DFT results

Q: What does r²SCAN give for intermetallic CaNiCu11 (space group C2/m)?
A: The N(EF) is 0.36 per eV per atom.

Task: estimate the HSE result for TiP2O6F2 (space group P-3m1).
Answer: theoretical minimum vertical gap between the valence and conduction bands 4.08 eV and theoretical band gap including spin-orbit coupling 4.08 eV

Q: What does HSE give for AgCuS6 (space group C2/m)?
A: The average DOS within approximately ±0.2 eV of the Fermi level is 0.253 states/eV per atom.

Q: What does r²SCAN give for AlCaNaSi2O7 (space group Cmm2)?
A: The cell volume per atom is 12.2 Å³/atom.

Task: estimate the r2SCAN+rVV10 result for bismuth gold sulfide (BiAuS2) (space group Cm).
Answer: G 12.4 GPa, Young's modulus of elasticity 32.6 GPa, ν 0.31, crystallographic density Dx 8.03 g/cm^3, hydrostatic bulk modulus 25.8 GPa and universal anisotropy index (5G_V/GR + KV/KR − 6) 2.8

Q: What does r²SCAN give for yttrium sulfide (YS2) (space group C2/m)?
A: The C44 is 37.2 GPa, the C55 is 48.3 GPa, the C66 is 30.6 GPa, the C15 is -14.8 GPa, the C25 is 0.9 GPa and the C35 is -0.9 GPa.

Task: estimate the PET-OMAD-S (machine-learned potential) result for In4NAs3 (space group Amm2).
Answer: cell volume per atom 24.7 Å³/atom

Q: What does HSE06 + spin-orbit coupling give for valence-band holes in LaOS (space group Cmce)?
A: The thermopower at 300 K for a doping level of 1e+18 cm⁻³ is 553 μV/K, the thermopower at 300 K for a doping level of 1e+19 cm⁻³ is 355 μV/K, the thermopower at 300 K for a doping level of 1e+20 cm⁻³ is 159 μV/K and the thermopower at 300 K for a doping level of 1e+21 cm⁻³ is 24 μV/K.